Simulation summary

When Tutton's salt K2Fe(SO4)2·6H2O is calculated with r2SCAN+U shifted to the HSE06 gap, the direct absorption edge (α = 1 μm⁻¹) is 6.50 eV, the calculated offset of the absorption onset above the band gap is 2.17 eV, the direct absorption edge (α = 10 μm⁻¹) is 8.18 eV, the direct contribution to the absorption coefficient at 589 nm is 0.00 per μm and the maximum theoretical PV efficiency for a 0.5-micrometer-thick absorber (direct absorption only) is 0.0 %.
We ran r2SCAN+U shifted to the HSE06 gap on Cr3Am(BO3)4 (space group C2) and found that its direct absorption edge (α = 1 μm⁻¹) is 3.34 eV, its calculated offset of the absorption onset above the band gap is 0.00 eV, its direct absorption edge (α = 10 μm⁻¹) is 5.97 eV, its direct contribution to the absorption coefficient at 589 nm is 0.00 per μm and its maximum theoretical PV efficiency for a 0.5-micrometer-thick absorber (direct absorption only) is 1.5 %.
When Pb3V2O8 (space group R-3m, No. 166) is calculated with r2SCAN shifted to the HSE06 gap, the direct absorption edge (α = 1 μm⁻¹) is 4.37 eV, the calculated offset of the absorption onset above the band gap is 0.07 eV, the direct absorption edge (α = 10 μm⁻¹) is 4.46 eV, the direct contribution to the absorption coefficient at 589 nm is 0.00 per μm and the maximum theoretical PV efficiency for a 0.5-micrometer-thick absorber (direct absorption only) is 0.0 %.
When NaBaScCl6 (space group P-31c) is calculated with r2SCAN+rVV10 shifted to the HSE06 gap, the direct absorption edge (α = 1 μm⁻¹) is 5.75 eV, the calculated offset of the absorption onset above the band gap is 0.03 eV, the direct absorption edge (α = 10 μm⁻¹) is 5.79 eV, the direct contribution to the absorption coefficient at 589 nm is 0.00 per μm and the maximum theoretical PV efficiency for a 0.5-micrometer-thick absorber (direct absorption only) is 0.0 %.